Calculated properties

With hybrid DFT (HSE06), we obtain for positive charge carriers (holes) in Dion–Jacobson CsNdTa₂O₇ [P4/mmm] a highest power factor over relaxation time (300 K) of 12 ×10¹⁰ W/(m K² s), a highest power factor over relaxation time (600 K) of 27 ×10¹⁰ W/(m K² s) and a highest power factor over relaxation time (900 K) of 39 ×10¹⁰ W/(m K² s).

Calculations on Hf₂PdN [P4/nmm] with DFT (r2SCAN) yield a volume of 15 Å³/atom.

With G0W0 from r2SCAN (with r2SCAN's spin-orbit coupling added), we obtain for zinc blende BePo a theoretical least direct gap by G0W0 with spin-orbit coupling of 2.09 eV and a theoretical excess of the least direct gap over the band gap by G0W0 with spin-orbit coupling of 0.20 eV.

With DFT (r2SCAN), we obtain for the (110) surface plane of Y₃Cu₃Sb₄ [I4̄3d] (top layer half a layer of Sb, then YCu, from the bulk band edges) a surface electron affinity of 4.3 eV.

Calculations on Sc2Mg2Hf [I4/mmm] with DFT (r2SCAN) yield a states at the Fermi level of 0.73 per eV per atom.

With r2SCAN+U+rVV10, we obtain for Tl3InV2Cl9 [C2/m] a nearest neighbours (V–Cl) of 2.35 Å, a nearest neighbours (In–Cl) of 2.96 Å and a nearest neighbours (Tl–Cl) of 3.30 Å.

With rev-vdW-DF2, we obtain for Nb₃S₂ [I4/mmm] a formation energy of -0.8 eV/atom.

With Boltzmann equation in r2SCAN+rVV10, we obtain for chalcopyrite MgSnAs₂ a share of the lattice thermal conductivity that is tunnelling between modes at 300 K by the Boltzmann equation in r2SCAN of 1.00 %, a ratio of the best direction's lattice thermal conductivity to the worst's at 300 K by the Boltzmann equation in r2SCAN of 1.05, a lattice thermal conductivity in its worst direction at 300 K by the Boltzmann equation in r2SCAN of 12.89 W/(m K), a mean width of the phonons, as a share of their frequency, at 300 K by the Boltzmann equation in r2SCAN of 0.80 %, a mean lattice thermal conductivity at 300 K by the Boltzmann equation in r2SCAN of 13.09 W/(m K) and a mean lattice thermal conductivity in r2SCAN with dispersion forces at 300 K in grains of 20 nm of 2.393 W/(m K).

With DFT (r2SCAN), we obtain for Ti₂Co₃Ir₃ [Pmmm] a sizes of spin moments (with spin-orbit coupling, Co) of 1.56 μB.

With r2SCAN+rVV10, we obtain for BaCd2Zn2Se4S [P-4m2] a net magnetic moment of 0.0 μB/atom.

Calculations on LiCaCrF₆ [P3̄1c] with r2SCAN+U yield a site moments (Cr) of 2.41 μB.

Calculations on CsRbHfCl₄Br₂ [I4̄m2] with DFT (PBEsol) yield a shear modulus (Hill average) of 6.28 GPa, a Young's modulus (Hill average) of 15.93 GPa, a highest zone-centre vibration of the computed cell of 307.8 cm⁻¹, a Poisson's ratio (Hill average) of 0.268, a longitudinal speed of sound in a polycrystal of 2.195 km/s and a transverse speed of sound in a polycrystal of 1.235 km/s.

Calculations on HgZnSe₂ [Pmn2₁] with r2SCAN+rVV10 and r2SCAN yield an elastic constant (C44) of 27.7 GPa, an elastic constant (C55) of 28.7 GPa and an elastic constant (C66) of 10.6 GPa.

Calculations on PbHg₂S₂I₂ [P4/mbm] with r2SCAN shifted to the HSE06 gap+SOC yield a refractive index at 589 nm (across c) of 3.17 and a refractive index at 589 nm (along c) of 3.12.

Calculations on positive charge carriers (holes) in RbSc₅Te₈ [C2/m] with r2SCAN+SOC (remark: The undoped crystal's own electrons and holes change the coefficient by 10 μV/K or more up to 10¹⁹ per cm³ at 600 K and up to 10¹⁹ at 900 K, and the second set's often at heavier doping and lower temperature too. Those values hang on the gap, and on giving electrons and holes the same relaxation time. r2SCAN usually makes a gap too narrow. HSE06 gives these bands a gap of 0.71 eV) yield a Seebeck coefficient at 300 K (doping 1e+18 per cm³) of 358 μV/K, a Seebeck coefficient at 300 K (doping 1e+19 per cm³) of 181 μV/K, a Seebeck coefficient at 300 K (doping 1e+20 per cm³) of 81 μV/K and a Seebeck coefficient at 300 K (doping 1e+21 per cm³) of 17 μV/K.

Calculations on LiInTe₂ [P3̄m1] (uniaxially strained by -1.5% along [112̄0]) with PET-OMat-S (machine-learned potential) yield a lowest optical phonon at the zone centre (negative if imaginary) of 74.04 cm⁻¹.